r²SCAN gives MnCo2In3 (space group P4/mmm) a DOS near EF (about ±0.2 eV) of 0.691 states/eV per atom, a spin polarisation in the vicinity of the Fermi level of -53.24 % and a maximum spin magnetic moment on a single atom of 3.930 Bohr magnetons.